Within r2SCAN meta-GGA, Ba3Cu2Ga3 (C2/m) is found to have a field gradient Vzz (Cu) of 6.22 ×10²¹ V/m², a field gradient's asymmetry (Cu) of 0.82, a quadrupole coupling size (Cu) of 33.1 MHz and a highest NQR line (Cu) of 18.3 MHz.